According to PET-OMat-S+D3(BJ) (machine-learned potential), Li2ZrWO6 [R3] has a unit cell volume (hexagonal axes) of 324.7 Å³, a number of atoms in the cell of 30 and a volume per atom of 10.82 Å³.

According to DFT-r2SCAN, CaAl2 [P6/mmm] has a unit cell volume of 68.37 Å³ and a number of formula units Z of 1.